Computed values

crystal; symmetry; case; functional; coefficient of the T-linear term in the electronic heat capacity [mJ/(mol K²)]
ScTiAu2; Pmm2; 3 + 3 superlattice; PBEsol+DMFT; 13.068
As2CrZr6; P-62m, no. 189; at p = 20 GPa; PBEsol+DMFT; 15.381
CaGe2Rh3; P6/mmm, no. 191; -3% strain applied along the [0001] axis; PBEsol+DMFT; 5.820
Ni3Sb; P6_3/mmc, no. 194; at p = 15 GPa; PBEsol+DMFT; 9.736